Computed values

Cu$_{2}$HfGa (P6$_{3}$/mmc); r²SCAN; K$_{0}$: 148 GPa
CdSiF$_{6}$ (R$\bar{3}$); PBEsol; lowest zone-center optical phonon frequency (negative if imaginary): 113.7 1/cm; mean electronic dielectric constant ε$_{∞}$: 2.199; long-wavelength index of refraction (isotropic average): 1.483; optical birefringence (extraordinary minus ordinary): 0.009